First-principles data

Q: What does DFT-r2SCAN give for gasparite-(La) (LaAsO4) (at a temperature of 300 K)?
A: The frequency below which phonons contribute 50% of κL in 100 nm grains is 64 cm-1 and the frequency below which phonons contribute 90% of κL in 100 nm grains is 354 cm-1.